Computed values

C$_{16}$H$_{12}$Cl$_{4}$N$_{2}$ (P2$_{1}$/c)
functional: HSE06
calculated least direct gap: 3.11 eV
calculated band gap with spin-orbit coupling: 3.00 eV